DFT results

[DFT (LDA)] rhombohedral tin sesquisulfide (R-3): unit cell volume (hexagonal axes, 30 atoms) = 714.7 Å³